Computed values

formula & symmetry & functional & volume of the conventional unit cell (hexagonal axes, 72 atoms) [Å³] \\
\hline
Na$_7$Sr$_8$Mg$_9$ & R$\bar{3}$m & r2SCAN meta-GGA & 2577 \\